DFT-r2SCAN run on tetragonal Ag3CuS2 (space group #88) finished: magnetic moment per atom = 0.0 Bohr magnetons per atom
DFT-PBE run on NaBaBi (space group P-62m) finished: crystallographic density Dx = 5.43 g/cm3, cohesive energy = 2.62 eV per atom
DFT-r2SCAN run on KTiS2 (space group R-3m) (remark: the magnetic order is undecided) finished: maximum on-site magnetic moment = 0.78 Bohr magnetons, magnetization = 0.00 T, abs(P(EF)) = 0.0 %, energy change from FM to the most stable non-FM ordering = -1 meV per magnetic atom
PBE+D3(BJ) run on 1T-TaSe2, phosphorus on the selenium site, 25% P doping, -3% biaxial strain in the (0001) plane finished: N(E) within ~0.4 eV of EF = 0.446 states/eV per atom